Simulation summary

When the (0001) PdNi$_2$ surface (P$\bar{3}$m1) (12.4 Å thin film) is calculated with GGA-PBEsol, the γ$_{surf}$ is 1.41 J/m2.